Computed values

r2SCAN+rVV10 run on KZnAs [P6_3/mmc, hexagonal], temperature: 600 K finished: lattice thermal conductivity = 2.0 W/(m K), isotopically pure lattice thermal conductivity = 2.0 W/(m K), lattice thermal conductivity in 100 nm grains = 1.6 W/(m K), lattice thermal diffusivity = 1.2 mm²/s, isochoric heat capacity = 1.59 MJ/(m³ K), heat capacity weighted anharmonic linewidth percent of frequency = 5.1
r²SCAN run on Ce4GaSbS9 [Aea2, orthorhombic] finished: magnetisation = 0.13 T
r²SCAN run on ScZrPSe [R3m, rhombohedral] finished: mean Bader charge (Sc) = 1.57 e, mean Bader charge (Zr) = 1.73 e, mean Bader charge (P) = -1.95 e, mean Bader charge (Se) = -1.34 e
r²SCAN run on Ga2Si2O7 [C2/c, monoclinic], (100) surface finished: surface energy = 0.87 J/m²
r2SCAN+rVV10 run on Tl3MgCl5 [I4/mcm, tetragonal] finished: electrons per atom (filled shells, Tl 6s) = 1.9, band centre from the valence band top (filled shells, Tl 6s) = -3.30 eV, electrons per atom (filled shells, Tl 6p) = 0.8, electrons per atom (filled shells, Cl 3p) = 5.6, band centre from the valence band top (filled shells, Cl 3p) = -2.19 eV
optPBE-vdW run on ZrSnSe4 [P2/m, monoclinic] finished: computed band gap = 0.00 eV
r2SCAN+rVV10 run on hexagonal Ta2AlC(0001)/monoclinic V2O5(001) stack finished: shortest distance across = 1.96 Å, interface dipole = -2.05 eV
r²SCAN run on Ca4Cu3Au [Pmm2, orthorhombic] finished: elastic constant (C44) = 25.7 GPa, elastic constant (C55) = 24.9 GPa, elastic constant (C66) = 22.7 GPa
r²SCAN run on CuNiS2 [Cmc2_1, orthorhombic] finished: mean Bader basin volume (Cu) = 14.8 Å³, mean Bader basin volume (Ni) = 10.9 Å³, mean Bader basin volume (S) = 19.9 Å³
r2SCAN with the coupling to phonons run on Zr5C4N [R-3m, rhombohedral] finished: Sommerfeld coefficient γ in r2SCAN, with any correction for spin-orbit coupling = 5.64 mJ/(mol K²)
PBEsol run on CsAgAu2Se2 [C2/m, monoclinic] finished: formation energy = -0.41 eV per atom
r²SCAN run on Sr6TiO8 [Fm-3m, cubic] finished: energy above hull = 74 meV/atom, cohesive energy = 5.62 eV/atom, density = 4.63 g/cm³
r2SCAN+rVV10 with HSE06 band edges run on fcc Al(100)/orthorhombic TiP2S6(100) stack (remark: this method failed a lab check: a barrier's change between two metals on one substrate) finished: electron barrier = 0.52 eV, hole barrier = 1.81 eV
r²SCAN run on Ti3Cu4 [I4/mmm, tetragonal], (101) surface, outermost layer a half layer of Ti, subsurface Cu and Ti finished: moment within spheres of topmost atoms (Ti) = 1.20 μB
r²SCAN run on LaIn2 [Imma, orthorhombic] finished: volume = 28.5 Å³ per atom
r2SCAN+rVV10 run on Rh(111) on Ga2O3(01−12) (corundum structure) (remark: this method failed a lab check: a work of adhesion's change between two substrates) finished: work of separation = 1.89 J/m², work of adhesion (at most twice the metal's surface energy) = 1.89 J/m², contact angle = 107 degrees